DFT results

We ran r2SCAN on RuSbO4 (I41md) and found that its electrons per atom (filled shells, O 2p) is 5.0 and its band centre from the valence band top (filled shells, O 2p) is -5.33 eV.